Computed values

r²SCAN predicts that Nb₄Ga₂C in No. 227 has a CIELAB lightness L* of 78, a redness (a*) of 2, a b* coordinate in CIELAB colour space of 2 and a C* of 3. r²SCAN gives CaMg₂Au₆ in No. 71 a CIELAB lightness L* of 87, a redness (a*) of -3, a b* coordinate in CIELAB colour space of 6 and a C* of 7. r²SCAN predicts that Ba₂Mg₃GaSn₄ in No. 115 has a CIELAB lightness L* of 78, a redness (a*) of 0.00, a b* coordinate in CIELAB colour space of -3 and a C* of 3. r²SCAN predicts that Fe₂Ni₂Cu in No. 12 has a CIELAB lightness L* of 82, a redness (a*) of -1, a b* coordinate in CIELAB colour space of 1 and a C* of 1. r2SCAN+rVV10 predicts that CuInZrTe₃ in No. 63 has a CIELAB lightness L* of 75, a redness (a*) of 0.00, a b* coordinate in CIELAB colour space of 4 and a C* of 4. r²SCAN gives Ta₃V₂Ru in No. 123 a CIELAB lightness L* of 79, a redness (a*) of 2, a b* coordinate in CIELAB colour space of 3 and a C* of 4. r²SCAN predicts that BaRuInGa2 in P4/mmm has a CIELAB lightness L* of 73, a redness (a*) of 2, a b* coordinate in CIELAB colour space of 0.00 and a C* of 2. r²SCAN gives La3Pd2Ag4 in C2/m a CIELAB lightness L* of 74, a redness (a*) of 5, a b* coordinate in CIELAB colour space of 4 and a C* of 6. r²SCAN gives Ti₅RhIr₄ in No. 123 a CIELAB lightness L* of 78, a redness (a*) of -1, a b* coordinate in CIELAB colour space of 0.00 and a C* of 1. r2SCAN+rVV10 gives NbS₄I in No. 15 a CIELAB lightness L* of 54, a redness (a*) of 8, a b* coordinate in CIELAB colour space of -3 and a C* of 8. r²SCAN gives HfOsGe in No. 189 a CIELAB lightness L* of 74, a redness (a*) of -4, a b* coordinate in CIELAB colour space of -3 and a C* of 5. r2SCAN+rVV10 gives La₄PS₃ in No. 221 a CIELAB lightness L* of 44, a redness (a*) of 3, a b* coordinate in CIELAB colour space of -14 and a C* of 14. r²SCAN gives Sc₃Hf₅As₈ in No. 166 a CIELAB lightness L* of 66, a redness (a*) of 0.00, a b* coordinate in CIELAB colour space of -3 and a C* of 3. r2SCAN+rVV10 gives Ba₃Pd₂Bi₄ in No. 12 a CIELAB lightness L* of 72, a redness (a*) of -1, a b* coordinate in CIELAB colour space of 2 and a C* of 2. r²SCAN predicts that ZrSb2 in I4/mcm has a CIELAB lightness L* of 79, a redness (a*) of -4, a b* coordinate in CIELAB colour space of 3 and a C* of 5. r²SCAN gives NiZnSn in No. 129 a CIELAB lightness L* of 75, a redness (a*) of 4, a b* coordinate in CIELAB colour space of 2 and a C* of 5. r²SCAN predicts that Ba2Au3AlSn4 in P-4m2 has a CIELAB lightness L* of 78, a redness (a*) of 0.00, a b* coordinate in CIELAB colour space of 1 and a C* of 2. r²SCAN predicts that SrCu₅Ga₂ in No. 71 has a CIELAB lightness L* of 89, a redness (a*) of 1, a b* coordinate in CIELAB colour space of 15 and a C* of 15. r²SCAN predicts that CaAu₂Zn₃ in No. 12 has a CIELAB lightness L* of 88, a redness (a*) of 3, a b* coordinate in CIELAB colour space of 3 and a C* of 4. r²SCAN predicts that MgPd4Au3 in I4/mmm has a CIELAB lightness L* of 80, a redness (a*) of 2, a b* coordinate in CIELAB colour space of 3 and a C* of 4. r²SCAN predicts that LaYNi₂B₂N₂ in No. 99 has a CIELAB lightness L* of 65, a redness (a*) of -1, a b* coordinate in CIELAB colour space of 4 and a C* of 4. r2SCAN+rVV10 gives Pt₂Bi₃ in No. 167 a CIELAB lightness L* of 83, a redness (a*) of 1, a b* coordinate in CIELAB colour space of 3 and a C* of 3. r²SCAN gives SrPdScSe₃ in No. 63 a CIELAB lightness L* of 64, a redness (a*) of -11, a b* coordinate in CIELAB colour space of 5 and a C* of 12. r2SCAN+U+rVV10 predicts that Rb2CrCl4 in I4/mmm has a CIELAB lightness L* of 25, a redness (a*) of -3, a b* coordinate in CIELAB colour space of -7 and a C* of 7.